At the r²SCAN level, FeCoGa2 (I4/mmm) shows a colour parameter L* of 75, a colour parameter a* of 2, a yellowness (b*) of 3 and a CIELAB chroma C* of 4.
At the HSE level, KAlSe2 (C2/c, no. 15) shows a calculated smallest direct band-gap energy Eg,dir of 3.81 eV and a calculated energy gap including spin-orbit interaction of 3.76 eV.